Computed values

According to r²SCAN, PaRb6O6 (R-3, rhombohedral) has a N(EF) including spin-orbit coupling of 0.48 per eV per atom.